First-principles data

At the r²SCAN level, Al2 Ba1 Hf1 O6 (P4/mmm, No. 123) shows a cell volume V of 103.8 Å³ and a number of formula units Z of 1.
According to r²SCAN, Ni1 Ta1 Zn1 (P6$_3$/mmc, No. 194) has a cell volume V (6 atoms) of 83.15 Å³.
According to OFR2, Fe2P-type Pt$_2$Ge has a cell volume V (Z = 3) of 137.7 Å³ and a volume per atom of 15.30 Å³.
According to PBEsol, Ag1 Ir2 Ni1 (P4mm, No. 99) has a cell volume V (Z = 1) of 55.24 Å³ and a volume per atom of 13.81 Å³.
According to PBEsol, Ca1 Ga3 (Pm$\bar{3}$m, No. 221) has a cell volume V of 77.03 Å³ and a number of atoms in the cell of 4.
At the PBEsol level, Ti2Ni (I4/mcm) shows a cell volume V of 172.3 Å³ and a number of atoms in the cell of 12.
According to SOGGA11, LiSrHfNbO6 (F-43m) has a cell volume V of 528.5 Å³ and a number of formula units Z of 4.
According to PBEsol, YZn2Al (R-3m) has a cell volume V (hexagonal axes, 12 atoms) of 226.4 Å³.
At the PBEsol level, Ba1 Sr1 (P$\bar{3}$m1, No. 164) shows a cell volume V of 219.8 Å³, a number of formula units Z of 2 and a volume per atom of 54.95 Å³.
According to PBEsol, K4AgAu3C8 (Fmmm) has a cell volume V of 1560 Å³ and a number of atoms in the cell of 64.
At the rVV10 level, AgMnSi (P4/nmm) shows a cell volume V of 92.08 Å³, a number of formula units Z of 2 and a volume per atom of 15.35 Å³.
According to SevenNet-0 (machine-learned potential), Au1 I4 Li2 Na1 (I$\bar{4}$2m, No. 121) has a cell volume V of 570.7 Å³ and a number of atoms in the cell of 16.
At the MACE-MPA-0 (machine-learned potential) level, Mg3Cd (Pm-3m) shows a cell volume V of 88.23 Å³ and a number of atoms in the cell of 4.
At the PET-OMAD-S (machine-learned potential) level, HfHgGa (P-6m2) shows a cell volume V of 55.72 Å³ and a number of formula units Z of 1.
At the PET-OMat-S (machine-learned potential) level, C2 Hf1 N1 V2 (P3m1, No. 156) shows a cell volume V of 60.35 Å³ and a number of formula units Z of 1.
According to r2SCAN+rVV10, Cs2 Hf1 Sc2 Se6 (C2/m, No. 12) has a cell volume V of 666.8 Å³, a number of formula units Z of 2 and a volume per atom of 30.31 Å³.
At the r2SCAN+U level, F6 Li2 W1 (P4$_2$/mnm, No. 136) shows a cell volume V of 200.3 Å³ and a number of formula units Z of 2.
At the MACE-MPA-0 (machine-learned potential) level, CrRh (Pmma) shows a cell volume V (4 atoms) of 52.59 Å³.
At the r2SCAN+U level, Cs3 F5 Mn1 (I4/mcm, No. 140) shows a cell volume V (Z = 4) of 820.8 Å³.
At the PET-OMAD-S (machine-learned potential) level, A15 Mo$_3$Al (Pm$\bar{3}$n, No. 223) shows a cell volume V of 119.0 Å³ and a number of formula units Z of 2.
According to r2SCAN+U, Cd2 O1 S1 (Pna2$_1$, No. 33) has a cell volume V (Z = 4) of 324.2 Å³.
At the PET-OMat-S (machine-learned potential) level, Co2 Ge6 Pt1 (Immm, No. 71) shows a cell volume V (Z = 2) of 292.0 Å³ and a volume per atom of 16.22 Å³.
According to r²SCAN, Ti4C (Cmce) has a cell volume V (20 atoms) of 302.4 Å³.
At the GFN1-xTB (tight binding) level, Ag1 Br2 Cu1 (P3m1, No. 156) shows a cell volume V (Z = 1) of 110.8 Å³ and a volume per atom of 27.71 Å³.
At the SCAN level, 3C-GaP shows a cell volume V of 164.1 Å³ and a number of formula units Z of 4.
At the r2SCANh level, Cd1 Hg3 S2 Te2 (Amm2, No. 38) shows a cell volume V of 484.0 Å³, a number of formula units Z of 2 and a volume per atom of 30.25 Å³.
At the MACE-MPA-0 (machine-learned potential) level, Ge1 Hf1 Mg4 O8 (P3m1, No. 156) shows a cell volume V of 167.2 Å³ and a number of atoms in the cell of 14.
At the PET-OMat-S+D3(BJ) (machine-learned potential) level, In4PAs2Sb (Pmm2) shows a cell volume V (8 atoms) of 234.2 Å³.
According to r²SCAN, As4 Be2 Ge1 Sn1 (I$\bar{4}$, No. 82) has a cell volume V of 336.2 Å³, a number of formula units Z of 2 and a volume per atom of 21.01 Å³.
According to r²SCAN, Al5 Hf1 Si1 Ti1 (Pmm2, No. 25) has a cell volume V (8 atoms) of 126.6 Å³.
At the PET-OMAD-S+D3(BJ) (machine-learned potential) level, rhombohedral ScCuO$_2$ shows a cell volume V (hexagonal axes, Z = 3) of 147.3 Å³.
At the PBEsol level, Al1 Ga1 In2 Se6 (P$\bar{6}$m2, No. 187) shows a cell volume V of 243.4 Å³ and a number of formula units Z of 1.